{"formula": "OsNi5", "sg": "Cmmm", "xc": "r²SCAN", "lowest optical phonon frequency at Γ (imaginary shown as negative) [1/cm]": 158.4}
{"formula": "Zn2GaPN4", "sg": "I-4", "case": "at 300 K", "xc": "r²SCAN", "phonon thermal conductivity in the a direction inside one 100 nm grain [W/(m·K)]": 13, "phonon thermal conductivity in the b direction inside one 100 nm grain [W/(m·K)]": 13, "lattice thermal conductivity along the c axis within a single 100 nm grain [W/(m·K)]": 13}
{"formula": "Al2Ti2GeO9", "sg": "C2/m", "xc": "HSE06", "formation energy per atom [eV per atom]": -2.6}
{"formula": "Ti6GaSb", "sg": "Amm2", "xc": "r²SCAN", "max. atomic-sphere spin moment m_s [Bohr magnetons]": 0.73}